DFT results

harmonic phonons (r²SCAN+U, with PBE+U's Born charges) predicts that rhombohedral CrKO$_{2}$ (R$\bar{3}$m) has a r2SCAN+U harmonic constant-volume heat capacity at 298 K of 78.4 J/(mol K). harmonic phonons (r²SCAN+U, with PBEsol+U's Born charges) gives layered CrLiO$_{2}$ a r2SCAN+U harmonic constant-volume heat capacity at 298 K of 72.8 J/(mol K). harmonic phonons (r²SCAN+U, with PBEsol+U's Born charges) predicts that monoclinic Co$_{2}$NiLi$_{6}$O$_{6}$F$_{3}$ (P2$_{1}$/c) has a r2SCAN+U harmonic constant-volume heat capacity at 298 K of 333 J/(mol K).